orthorhombic IrCo$_{2}$Cu$_{2}$Al (space group Imm2, No. 44) by r2SCAN -> unit cell volume 150.1 Å³, number of formula units Z 2
Sc3Ag2Zn (space group P4/mmm) by r2SCAN -> conventional cell volume (Z = 1) 116.6 Å³, volume per atom 19.44 Å³